Calculated properties

Q: What does HSE06 with spin–orbit coupling give for p-type transport in Sr₂YTaO₆ [P2₁/c, no. 14] (remark: The holes are so heavy that they may hop rather than move in bands, which the calculation assumes)?
A: The Seebeck coefficient at 900 K (doping 1e+18 per cm³) is 911 μV/K, the Seebeck coefficient at 900 K (doping 1e+19 per cm³) is 713 μV/K, the Seebeck coefficient at 900 K (doping 1e+20 per cm³) is 514 μV/K and the Seebeck coefficient at 900 K (doping 1e+21 per cm³) is 317 μV/K.

Q: What does r2SCAN with spin–orbit coupling give for n-type conduction in P-phase Cu₂MoS₄ (remark: The undoped crystal's own electrons and holes change the coefficient by 10 μV/K or more up to 10¹⁸ per cm³ at 900 K, and the second set's often at heavier doping and lower temperature too. Those values hang on the gap, and on giving electrons and holes the same relaxation time. r2SCAN usually makes a gap too narrow. HSE06 gives these bands a gap of 1.82 eV)?
A: The Seebeck coefficient at 900 K (doping 1e+18 per cm³) is -553 μV/K, the Seebeck coefficient at 900 K (doping 1e+19 per cm³) is -565 μV/K, the Seebeck coefficient at 900 K (doping 1e+20 per cm³) is -371 μV/K and the Seebeck coefficient at 900 K (doping 1e+21 per cm³) is -183 μV/K.

Task: estimate the HSE06 with spin–orbit coupling result for p-type transport in cervantite (SbO₂).
Answer: Seebeck coefficient at 900 K (doping 1e+18 per cm³) 767 μV/K, Seebeck coefficient at 900 K (doping 1e+19 per cm³) 569 μV/K, Seebeck coefficient at 900 K (doping 1e+20 per cm³) 371 μV/K and Seebeck coefficient at 900 K (doping 1e+21 per cm³) 179 μV/K

Q: What does r2SCAN with spin–orbit coupling give for p-type transport in Ag₃WO₃F₃ [R3, no. 146]?
A: The Seebeck coefficient at 900 K (doping 1e+18 per cm³) is 814 μV/K, the Seebeck coefficient at 900 K (doping 1e+19 per cm³) is 616 μV/K, the Seebeck coefficient at 900 K (doping 1e+20 per cm³) is 418 μV/K and the Seebeck coefficient at 900 K (doping 1e+21 per cm³) is 218 μV/K.

Task: estimate the r2SCAN with spin–orbit coupling result for n-type conduction in ordered SnTe₀.₂S₀.₈ [C2/m, no. 12] (remark: The undoped crystal's own electrons and holes change the coefficient by 10 μV/K or more up to 10¹⁹ per cm³ at 300 K, up to 10²⁰ at 600 K and up to 10²⁰ at 900 K, and the second set's often at heavier doping and lower temperature too. Those values, of which some even have their sign reversed, hang on the gap, and on giving electrons and holes the same relaxation time. r2SCAN can close a real gap. HSE06 gives these bands no gap).
Answer: Seebeck coefficient at 900 K (doping 1e+20 per cm³) -148 μV/K and Seebeck coefficient at 900 K (doping 1e+21 per cm³) -83 μV/K

Task: estimate the HSE06 with spin–orbit coupling result for p-type transport in K₄CdAs₂ [R3̄m, no. 166].
Answer: Seebeck coefficient at 900 K (doping 1e+18 per cm³) 691 μV/K, Seebeck coefficient at 900 K (doping 1e+19 per cm³) 603 μV/K, Seebeck coefficient at 900 K (doping 1e+20 per cm³) 406 μV/K and Seebeck coefficient at 900 K (doping 1e+21 per cm³) 204 μV/K

Q: What does r2SCAN with spin–orbit coupling give for electrons in Hg2GeSe4 [I-4] (remark: The undoped crystal's own electrons and holes change the coefficient by 10 μV/K or more up to 10¹⁸ per cm³ at 900 K, and the second set's often at heavier doping and lower temperature too. Those values hang on the gap, and on giving electrons and holes the same relaxation time. r2SCAN usually makes a gap too narrow. HSE06 gives these bands a gap of 1.14 eV)?
A: The Seebeck coefficient at 900 K (doping 1e+18 per cm³) is -333 μV/K, the Seebeck coefficient at 900 K (doping 1e+19 per cm³) is -178 μV/K and the Seebeck coefficient at 900 K (doping 1e+20 per cm³) is -75 μV/K.

Q: What does HSE06 with spin–orbit coupling give for electrons in Ba2AlSbO6 [Fm-3m]?
A: The Seebeck coefficient at 900 K (doping 1e+18 per cm³) is -473 μV/K, the Seebeck coefficient at 900 K (doping 1e+19 per cm³) is -278 μV/K and the Seebeck coefficient at 900 K (doping 1e+20 per cm³) is -111 μV/K.

Task: estimate the r2SCAN with spin–orbit coupling result for holes in C8H4O4Sn [C2] (remark: The holes are so heavy that they may hop rather than move in bands, which the calculation assumes).
Answer: Seebeck coefficient at 900 K (doping 1e+18 per cm³) 762 μV/K, Seebeck coefficient at 900 K (doping 1e+19 per cm³) 564 μV/K, Seebeck coefficient at 900 K (doping 1e+20 per cm³) 364 μV/K and Seebeck coefficient at 900 K (doping 1e+21 per cm³) 155 μV/K

Task: estimate the HSE06 with spin–orbit coupling result for n-type conduction in SrNb₂V₂O₁₁ [Cm, no. 8].
Answer: Seebeck coefficient at 900 K (doping 1e+18 per cm³) -754 μV/K, Seebeck coefficient at 900 K (doping 1e+19 per cm³) -556 μV/K, Seebeck coefficient at 900 K (doping 1e+20 per cm³) -361 μV/K and Seebeck coefficient at 900 K (doping 1e+21 per cm³) -185 μV/K

Task: estimate the HSE06 with spin–orbit coupling result for electrons in Ba4PtTi2O10 [Cmce].
Answer: Seebeck coefficient at 900 K (doping 1e+18 per cm³) -733 μV/K, Seebeck coefficient at 900 K (doping 1e+19 per cm³) -535 μV/K, Seebeck coefficient at 900 K (doping 1e+20 per cm³) -337 μV/K and Seebeck coefficient at 900 K (doping 1e+21 per cm³) -142 μV/K

Q: What does HSE06 with spin–orbit coupling give for p-type transport in La₂Si₂O₇ [P2₁/c, no. 14]?
A: The Seebeck coefficient at 900 K (doping 1e+18 per cm³) is 837 μV/K, the Seebeck coefficient at 900 K (doping 1e+19 per cm³) is 639 μV/K, the Seebeck coefficient at 900 K (doping 1e+20 per cm³) is 442 μV/K and the Seebeck coefficient at 900 K (doping 1e+21 per cm³) is 251 μV/K.

Q: What does r2SCAN with spin–orbit coupling give for p-type transport in C₁₂H₁₄O₁₆Zn₃ [P1̄, no. 2] (remark: The holes are so heavy that they may hop rather than move in bands, which the calculation assumes)?
A: The Seebeck coefficient at 900 K (doping 1e+18 per cm³) is 742 μV/K, the Seebeck coefficient at 900 K (doping 1e+19 per cm³) is 544 μV/K, the Seebeck coefficient at 900 K (doping 1e+20 per cm³) is 344 μV/K and the Seebeck coefficient at 900 K (doping 1e+21 per cm³) is 133 μV/K.

Task: estimate the r2SCAN with spin–orbit coupling result for holes in Sr2Ca2Bi2O [I4/mmm] (remark: The undoped crystal's own electrons and holes change the coefficient by 10 μV/K or more up to 10¹⁸ per cm³ at 900 K, and the second set's often at heavier doping and lower temperature too. Those values hang on the gap, and on giving electrons and holes the same relaxation time. r2SCAN usually makes a gap too narrow. HSE06 gives these bands a gap of 0.75 eV).
Answer: Seebeck coefficient at 900 K (doping 1e+18 per cm³) 271 μV/K, Seebeck coefficient at 900 K (doping 1e+19 per cm³) 344 μV/K, Seebeck coefficient at 900 K (doping 1e+20 per cm³) 168 μV/K and Seebeck coefficient at 900 K (doping 1e+21 per cm³) 47 μV/K

Task: estimate the HSE06 with spin–orbit coupling result for p-type transport in BiAsO₄ [P2₁/c, no. 14].
Answer: Seebeck coefficient at 900 K (doping 1e+18 per cm³) 812 μV/K, Seebeck coefficient at 900 K (doping 1e+19 per cm³) 614 μV/K, Seebeck coefficient at 900 K (doping 1e+20 per cm³) 416 μV/K and Seebeck coefficient at 900 K (doping 1e+21 per cm³) 217 μV/K

Task: estimate the HSE06 with spin–orbit coupling result for electrons in Ca2Ga2GeO7 [P21].
Answer: Seebeck coefficient at 900 K (doping 1e+18 per cm³) -521 μV/K, Seebeck coefficient at 900 K (doping 1e+19 per cm³) -325 μV/K and Seebeck coefficient at 900 K (doping 1e+20 per cm³) -146 μV/K

Task: estimate the r2SCAN with spin–orbit coupling result for electrons in SrSiTeO6 [P312].
Answer: Seebeck coefficient at 900 K (doping 1e+18 per cm³) -570 μV/K, Seebeck coefficient at 900 K (doping 1e+19 per cm³) -373 μV/K, Seebeck coefficient at 900 K (doping 1e+20 per cm³) -187 μV/K and Seebeck coefficient at 900 K (doping 1e+21 per cm³) -59 μV/K

Q: What does r2SCAN with spin–orbit coupling give for p-type transport in LaAs₂ [P2₁/c, no. 14] (remark: The undoped crystal's own electrons and holes change the coefficient by 10 μV/K or more up to 10¹⁸ per cm³ at 300 K, up to 10¹⁹ at 600 K and up to 10²⁰ at 900 K, and the second set's often at heavier doping and lower temperature too. Those values, of which some even have their sign reversed, hang on the gap, and on giving electrons and holes the same relaxation time. r2SCAN usually makes a gap too narrow. HSE06 gives these bands a gap of 0.37 eV)?
A: The Seebeck coefficient at 900 K (doping 1e+18 per cm³) is -29 μV/K, the Seebeck coefficient at 900 K (doping 1e+19 per cm³) is 31 μV/K, the Seebeck coefficient at 900 K (doping 1e+20 per cm³) is 221 μV/K and the Seebeck coefficient at 900 K (doping 1e+21 per cm³) is 112 μV/K.

Q: What does r2SCAN with spin–orbit coupling give for p-type transport in Al₂GeTe [I4̄2d, no. 122]?
A: The Seebeck coefficient at 900 K (doping 1e+18 per cm³) is 660 μV/K, the Seebeck coefficient at 900 K (doping 1e+19 per cm³) is 468 μV/K, the Seebeck coefficient at 900 K (doping 1e+20 per cm³) is 280 μV/K and the Seebeck coefficient at 900 K (doping 1e+21 per cm³) is 122 μV/K.

Task: estimate the r2SCAN with spin–orbit coupling result for holes in ZnGaAlTeSe3 [P1].
Answer: Seebeck coefficient at 900 K (doping 1e+18 per cm³) 687 μV/K, Seebeck coefficient at 900 K (doping 1e+19 per cm³) 490 μV/K, Seebeck coefficient at 900 K (doping 1e+20 per cm³) 300 μV/K and Seebeck coefficient at 900 K (doping 1e+21 per cm³) 138 μV/K

Task: estimate the HSE06 with spin–orbit coupling result for p-type transport in wurtzite AlSb [P6₃mc, no. 186].
Answer: Seebeck coefficient at 900 K (doping 1e+18 per cm³) 563 μV/K, Seebeck coefficient at 900 K (doping 1e+19 per cm³) 369 μV/K and Seebeck coefficient at 900 K (doping 1e+20 per cm³) 194 μV/K

Task: estimate the HSE06 with spin–orbit coupling result for electrons in CaCl2·6H2O [P321].
Answer: Seebeck coefficient at 900 K (doping 1e+18 per cm³) -537 μV/K, Seebeck coefficient at 900 K (doping 1e+19 per cm³) -340 μV/K and Seebeck coefficient at 900 K (doping 1e+20 per cm³) -158 μV/K

Task: estimate the r2SCAN with spin–orbit coupling result for holes in Y2Si2O7 [P21/m] (remark: The holes are so heavy that they may hop rather than move in bands, which the calculation assumes).
Answer: Seebeck coefficient at 900 K (doping 1e+18 per cm³) 823 μV/K, Seebeck coefficient at 900 K (doping 1e+19 per cm³) 624 μV/K, Seebeck coefficient at 900 K (doping 1e+20 per cm³) 426 μV/K and Seebeck coefficient at 900 K (doping 1e+21 per cm³) 228 μV/K

Task: estimate the HSE06 with spin–orbit coupling result for holes in PbPtF6 [R-3m].
Answer: Seebeck coefficient at 900 K (doping 1e+18 per cm³) 797 μV/K, Seebeck coefficient at 900 K (doping 1e+19 per cm³) 599 μV/K, Seebeck coefficient at 900 K (doping 1e+20 per cm³) 400 μV/K and Seebeck coefficient at 900 K (doping 1e+21 per cm³) 198 μV/K